Simulation summary

| compound | symmetry | case | functional | result |
|---|---|---|---|---|
| BaMg₂Pt | Cmcm | (010) surface, Ba-terminated, with 2 Mg beneath | DFT-r2SCAN | isotropic surface stress f (tensile positive) 0.5 N/m |
| FeB-type hafnium monosilicide | Pnma | (001) surface, 10.4 Å film | DFT-r2SCAN | DOS within ~0.2 eV of E_F 0.574 states/eV per atom |
| Sr₂EuMoO₆ | C2/m | - | DFT-r2SCAN | NN Mo–O separation 1.95 Å; NN Eu–O separation 2.32 Å; NN Sr–O separation 2.51 Å |
| P-1 HfZrO4(001) [baddeleyite (001)] on I4/mmm Ca2ZnN2(001) | - | - | r2SCAN+rVV10 with HSE06 band edges | valence band offset of HfZrO₄ with respect to Ca₂ZnN₂ -2.76 eV; conduction band offset of HfZrO₄ with respect to Ca₂ZnN₂ 1.01 eV |